Cr5 Ni3 (Cmmm) was studied in DFT (PBEsol), where its elastic Debye temperature equals 515.3 K.
Within r2SCAN+rVV10, the (10-10) face of Ho5 Sb3 (P63/mcm) (top layer Sb, then Ho) is found to have a tensile surface stress averaged over directions of 1.4 N/m.
SrCaBi2O6 (R3) was studied in r2SCAN+D3(BJ)-ATM, where its volume equals 15.1 Å³ per atom.
Within DFT (r2SCAN), Ge2 Ta1 Ti1 V2 (P4mm) is found to have a lattice constant a of 3.573 Å, a lattice constant c of 7.069 Å, a density of 8.756 g/cm³ and a mean distance to the nearest neighbour of 2.575 Å.
Within DFT (r2SCAN), Ag2 Ni1 S6 Ti2 (P-31m) is found to have a mean electron mass of 1.90 electron masses.
cubic Si(100)/cubic PbS(100) was studied in r2SCAN+rVV10 with HSE06 band edges, where its valence offset (film less substrate) equals -0.22 eV.
Within TM, Al2 Y1 (P6/mmm) is found to have a density of states within about 0.2 eV of the Fermi level of 0.402 states/eV per atom and a mean Fermi velocity of 5.887 10⁵ m/s.
A random alloy of W0.5Rh0.5O2 (P42/mnm) was studied in r2SCAN+U, where its volume equals 11.0 Å³ per atom.
Interstitial H in Rb2In2(Te4O10)(TeO3)2 (P-1) was studied in r2SCAN with HSE06 band edges, where its emission width at 300 K (hole capture at charge 0) equals 0.73 eV.
Within DFT (r2SCAN), Be1 F3 K1 (P212121) is found to have an electron density of states mass of 0.62 m_e, an effective density of conduction states at 300 K of 1.2e+19 per cm³, a distance to the next conduction band of 0.83 eV, a hole mass of 16 m_e, a hole density of states mass of 20 m_e and an effective density of valence states at 300 K of 2.2e+21 per cm³.
The (201) face of Nb4 Ni1 Si1 (P4/mcc) (non-spin-polarized) was studied in DFT (r2SCAN), where its surface energy equals 2.69 J/m².
Within r2SCAN+rVV10, Al1 In1 S3 (Cmc21) (T = 300 K) is found to have a lattice thermal conductivity (a) of 4.5 W/(m K), a lattice thermal conductivity (b) of 1.1 W/(m K) and a lattice thermal conductivity (c) of 4.5 W/(m K).
Within MACE-MPA-0 (machine-learned potential), Ag2 Zn1 (I4/mmm) (+2.4% (100) biaxial strain, out-of-plane dimension fixed) is found to have a lowest optical phonon at the zone centre (negative if imaginary) of 73.40 cm⁻¹.
MgCl2 (I-42d) was studied in HSE06+BSE, where its binding energy of the lowest direct exciton equals 1.360 eV, its energy of the lowest bright exciton equals 5.508 eV and its refractive index at 589 nm with excitons equals 1.683. As measured, MgCl2 (chloromagnesite) has a refractive index of 1.675 (at 589 nm, single value).
Within DFT (r2SCAN), Fe2 Ra1 Se4 (I4/m) is found to have a mean spins with what they induce (Fe) of 3.94 μB.
As1 Nb1 O4 (P21) was studied in DFT (r2SCAN), where its energy above hull equals 40 meV/atom, its cohesive energy equals 5.62 eV/atom and its density equals 3.87 g/cm³.
Within MN12-SX, Cs2 I4 Pb1 (C2/m) is found to have a theoretical band gap of 3.25 eV.
Fe1 Nb1 Te2 (P3m1) was studied in r2SCAN+rVV10, where its net moment equals 0.00 μB per atom.
A F atom occupying a S lattice site in C2 N2 S2 Sr1 (C2/c) (in equilibrium with the host's decomposition products) was studied in r2SCAN with HSE06 band edges, where its formation energy with Fermi level at valence band top (charge +1) equals 2.15 eV, its formation energy with Fermi level at valence band top (charge 0) equals 3.17 eV and its formation energy with Fermi level at valence band top (charge -1) equals 4.20 eV.
Within PBEsol+DMFT, Mg3 S8 V2 (R-3m) is found to have a largest lasting moment of a d shell in the paramagnet of 0.065 μB and a largest instantaneous moment of a d shell of 1.725 μB.
Within DFT (r2SCAN), Br5 Ni1 Tl2 (I4mm) is found to have a mean electron mass of 0.99 electron masses.
Co4 Ir1 Ni3 (P3m1) was studied in MACE-MPA-0 (machine-learned potential), where its shear modulus (Hill average) equals 102.0 GPa, its Young's modulus (Hill average) equals 266.1 GPa, its elastic constant C11 equals 394.3 GPa, its elastic constant C12 equals 186.9 GPa, its elastic constant C13 equals 124.6 GPa and its elastic constant C33 equals 381.1 GPa.
Within r2SCAN+rVV10 and r2SCAN, Ag1 Ca2 La1 Se4 (P2/m) is found to have a strongest infrared line of 178 cm-1, a strongest infrared line's intensity of 564 km/mol, a total infrared intensity of 2311 km/mol and a highest polar longitudinal frequency of 266 cm-1.
Within DFT (r2SCAN), Ba1 O9 Ti4 (Pmmn) is found to have a Frohlich mass (hole) of 6.0 m_e and a Frohlich mass (electron) of 3.0 m_e.